Computed values

We ran optB86b-vdW on ZrTe (Fm-3m) and found that its cell volume V is 199.7 Å³ and its number of atoms in the cell is 8.
When SbGaO3 (R3m) is calculated with HSE06, the volume of the conventional unit cell (hexagonal axes, 15 atoms) is 190.7 Å³.